Calculated properties

Calculations on La$_2$Mg$_{12}$Ag$_5$ (R$\bar{3}$m) with r2SCAN meta-GGA yield an interband ε2 (3 eV) of 12 and an interband ε2 (5 eV) of 2.8. With r2SCAN meta-GGA, we obtain for Ni$_5$Si$_2$ (Cccm) an interband ε2 (0.5 eV) of 113, an interband ε2 (0.75 eV) of 66, an interband ε2 (1 eV) of 40, an interband ε2 (1.25 eV) of 28, an interband ε2 (1.5 eV) of 23 and an interband ε2 (2 eV) of 20. Calculations on Ni$_5$PtZn$_6$ (Cmmm) with r2SCAN meta-GGA yield an interband ε2 (3 eV) of 8.6 and an interband ε2 (5 eV) of 7.7. With r2SCAN meta-GGA, we obtain for TiIrSn (Pnma) an interband ε2 (3 eV) of 18 and an interband ε2 (5 eV) of 10. Calculations on Sc$_3$SnTe$_2$ (C2/m) with r2SCAN+rVV10 yield an interband ε2 (3 eV) of 9.0 and an interband ε2 (5 eV) of 8.2. Calculations on Ca3Au2Sn4 (C2/m) with r2SCAN meta-GGA yield an interband ε2 (3 eV) of 13 and an interband ε2 (5 eV) of 5.3. With r2SCAN meta-GGA, we obtain for Cr$_4$InGeC$_2$ (P$\bar{6}$m2) an interband ε2 (3 eV) of 15 and an interband ε2 (5 eV) of 11. With r2SCAN meta-GGA, we obtain for SrMgSn (P4/nmm) an interband ε2 (3 eV) of 17 and an interband ε2 (5 eV) of 4.4. Calculations on Mg$_3$PdZn$_2$ (Cmmm) with r2SCAN meta-GGA yield an interband ε2 (0.5 eV) of 82, an interband ε2 (0.75 eV) of 54, an interband ε2 (1 eV) of 44, an interband ε2 (1.25 eV) of 43, an interband ε2 (1.5 eV) of 32 and an interband ε2 (2 eV) of 15. With r2SCAN meta-GGA, we obtain for CrNi7 (Fm-3m) an interband ε2 (0.5 eV) of 102, an interband ε2 (0.75 eV) of 60, an interband ε2 (1 eV) of 49, an interband ε2 (1.25 eV) of 35, an interband ε2 (1.5 eV) of 27 and an interband ε2 (2 eV) of 19. Calculations on Ti$_2$NbZn$_2$ (P$\bar{1}$) with r2SCAN meta-GGA yield an interband ε2 (3 eV) of 18 and an interband ε2 (5 eV) of 6.6. With r2SCAN meta-GGA, we obtain for Au$_7$Al$_3$ (P6$_3$mc) an interband ε2 (0.5 eV) of 102, an interband ε2 (0.75 eV) of 61, an interband ε2 (1 eV) of 48, an interband ε2 (1.25 eV) of 39, an interband ε2 (1.5 eV) of 32 and an interband ε2 (2 eV) of 20. Calculations on LaMgPt$_2$Ga (I$\bar{4}$m2) with r2SCAN meta-GGA yield an interband ε2 (3 eV) of 13 and an interband ε2 (5 eV) of 6.9. With r2SCAN meta-GGA, we obtain for Co2CrSi (Fm-3m) an interband ε2 (0.5 eV) of 23, an interband ε2 (0.75 eV) of 25, an interband ε2 (1 eV) of 23, an interband ε2 (1.25 eV) of 16, an interband ε2 (1.5 eV) of 11 and an interband ε2 (2 eV) of 14. Calculations on ScCu4P2 (R-3m) with r2SCAN meta-GGA yield an interband ε2 (3 eV) of 15 and an interband ε2 (5 eV) of 8.4. With r2SCAN meta-GGA, we obtain for Pt$_2$AgAu (R$\bar{3}$m) an interband ε2 (0.5 eV) of 40, an interband ε2 (0.75 eV) of 43, an interband ε2 (1 eV) of 33, an interband ε2 (1.25 eV) of 24, an interband ε2 (1.5 eV) of 20 and an interband ε2 (2 eV) of 16.